Computed values

Q: What does r2SCAN give for Hf4PSe5 in C2/m?
A: The nearest neighbours (Hf–P) is 2.53 Å and the nearest neighbours (Hf–Se) is 2.65 Å.

Q: What does r2SCAN give for Au2 Cu2 Sn1 in P4/mbm, #127?
A: The nearest neighbours (Cu–Cu) is 2.64 Å, the nearest neighbours (Cu–Au) is 2.65 Å and the nearest neighbours (Cu–Sn) is 2.71 Å.